DFT results

Formula & Symmetry & Case & Theory & Change in net magnetic moment per vacancy [μB] \\
\hline
ZrAg2Te3 & #12 & neutral vacancy on the tellurium sublattice (V_Te) & r2SCAN+rVV10 & 0.00 \\
TiSc3O6 & #206 & neutral vacancy on the titanium sublattice (V_Ti) & r2SCAN+U & -4 \\
Na5AgGe2S7 & C2/c & neutral S vacancy & r2SCAN & 0.00 \\
TaAsO5 & Ama2 & neutral O vacancy & r2SCAN & 0.00 \\
VSi2O6 & C2/c & neutral V vacancy & r2SCAN+U & -5 \\
InCu2O4 & #88 & neutral vacancy on the oxygen sublattice (V_O) & r2SCAN & 0.00 \\
Cd3MgCa8As4Te6 & #6 & neutral vacancy on the tellurium sublattice (V_Te) & r2SCAN+rVV10 & 0.00 \\
columbite-type Nb2NiO6 & - & neutral vacancy on the oxygen sublattice (V_O) & r2SCAN+U & -2 \\
ScTi3N4 & R-3m & neutral N vacancy & r2SCAN & 0.00 \\
Al3Hf3N & #227 & neutral vacancy on the nitrogen sublattice (V_N) & r2SCAN & 0.00 \\
Ga3Bi2La3O12 & #230 & neutral vacancy on the gallium sublattice (V_Ga) & r2SCAN & 0.41 \\